When an As_P center in black phosphorus (#64) (at the allowed chemical potentials that minimize its formation energy) is calculated with r²SCAN+rVV10 with HSE06 band edges, the formation energy (E_F = E_g/2) is 0.10 eV.

When AgNb3VS8 (#160) is calculated with r²SCAN+rVV10, the net magnetic moment μ is 0.15 μB/atom.

We ran r²SCAN+rVV10 on a CsGeI3(11-20)/CdSnAs2(110) junction and found that its interface separation energy is 0.26 J/m2, its shortest interatomic distance across the interface is 3.16 Å and its interfacial dipole is -0.46 eV.

When MoRh4Pt4 (#1) is calculated with DFT (r2SCAN), the absorptive part ε_2 of the interband dielectric function averaged from 800 to 2500 nm is 108.

We ran vdW-DF-cx on ordered Ta1.5Nb2.5Au (#38) (at 8 GPa) and found that its electronic DOS in a window of about ±0.2 eV centered on the Fermi energy is 0.878 states/eV per atom.

We ran DFT (r2SCAN) on Ca2Ir2In (#15) and found that its In NQCC (absolute value) is 320 MHz and its maximum indium nuclear quadrupole resonance (NQR) frequency is 51.9 MHz.

We ran r²SCAN+SOC on n-type carriers in ordered Mg0.5Hg0.5S (#160) and found that its peak thermoelectric power factor per relaxation time at 300 K is 1.5 ×10¹⁰ W/(m K² s), its peak thermoelectric power factor per relaxation time at 600 K is 4.2 ×10¹⁰ W/(m K² s) and its peak thermoelectric power factor per relaxation time at 900 K is 7.6 ×10¹⁰ W/(m K² s).

When ordered Hf0.5Ti1.5Zr2N (#69) is calculated with MS-B86bl, the electronic DOS in a window of about ±0.2 eV centered on the Fermi energy is 0.903 states/eV per atom.

When Ca6AuZn5 (#65) is calculated with DFT (r2SCAN), the volume-normalized absorption cross section of a small nanosphere in water (400–700 nm) is 38 μm²/μm³ and the volume-normalized absorption cross section of a small nanosphere in water (700–1350 nm) is 4.4 μm²/μm³.

We ran r²SCAN+rVV10 on VWSe2S2 (#187) and found that its magnetic polarization J is 0.10 T.

We ran DFT (r2SCAN) on SrYAuSi3 (Fmmm) and found that its bare conduction-electron plasma energy E_p is 3.19 eV, its smallest principal Drude plasma energy ħω_p is 2.77 eV, its ħω of the lowest plasmon is 14.41 eV, its solar-weighted absorptance of an optically thick sample is 53 %, its light transmittance τ_v of a 10 nm layer is 24 % and its width of the hyperbolic region is 0.00 eV.

When α-dicobalt silicide is calculated with BLYP, the net magnetic moment μ is 0.26 μB/atom.